Mn2FePt2Ni7 (space group Cmmm), neutral Mn vacancy, 24-atom cell, from the pure elements by PET-OMat-S (machine-learned potential) → ΔEf 2.08 eV
AgGaSeS (space group I212121), S vacancy by DD-RSH-CAM → (2+/0) transition level above the valence band 1.11 eV, (2+/0) transition level below the conduction band 1.23 eV, (0/-) acceptor level above the valence band 1.85 eV, (0/-) acceptor level below the conduction band 0.50 eV, (-/2-) double acceptor level above the valence band 2.31 eV, (-/2-) double acceptor level below the conduction band 0.04 eV
Ni6AsTe2 (space group No. 107) by r²SCAN → calculated band gap Eg 0.00 eV
Sc3AlGaN5 (space group No. 44) by rSCAN → electron effective mass 0.37 m0
TaNb2Mo5 (space group I4/mmm) by r²SCAN → DOS at EF with SOC 0.53 per eV per atom
CaAgAsS4 (space group I-4) by r²SCAN (remark: doubtful) → hole effective mass (harmonic mean over directions) 3.567 m0
MgCd3Zn2O6 (space group No. 156) by r²SCAN → formation enthalpy -1.56 eV/atom
Sr3Ir (space group No. 63) by r2SCAN+rVV10 → R at λ = 450 nm 43 %, R at λ = 550 nm 49 %, R at λ = 633 nm 50 %, R at λ = 650 nm 51 %
LiCaP (space group No. 62) by r2SCAN+SOC → r2SCAN+SOC band gap 1.65 eV
ZrAuAl2 (space group No. 63), (001) surface plane, 13.4-Å-thick slab by HSE06 (remark: doubtful: it includes the strain energy of another functional's geometry) → specific surface energy 1.75 J m⁻²
LiTiON (space group No. 59) by r²SCAN → formation enthalpy -2.24 eV/atom
Sr2Bi2O2S3 (space group No. 12) by Boltzmann equation in r2SCAN → fraction of the phonon thermal conductivity carried by interband tunneling at room temperature (r2SCAN BTE) 15.15 %, r2SCAN Boltzmann-transport lattice thermal conductivity anisotropy (highest/lowest direction) at room temperature 2.86, minimum over directions of the r2SCAN lattice thermal conductivity (LTC) at room temperature 0.99 W/mK, mean phonon Γ/ω at room temperature (r2SCAN BTE) 3.89 %, directionally averaged lattice thermal conductivity κL at room temperature from the r2SCAN phonon BTE 1.75 W/mK
TlAlW2O8 (space group No. 164) by r2SCAN+rVV10 → total magnetic moment per atom 0.00 μB per atom
W2Mo3N5 (space group P-6m2) by PET-MAD-S 1.6 (machine-learned potential) → formation enthalpy -0.35 eV/atom
CsBa2O6At (space group No. 148) by HISS (remark: without LO-TO splitting) → highest-frequency Γ mode without LO–TO splitting 698 cm⁻¹
Rb3AsSe4 (space group No. 217) by GGA-PBEsol (remark: doubtful) → average high-frequency dielectric constant 4.595, direction-averaged n(0) 2.144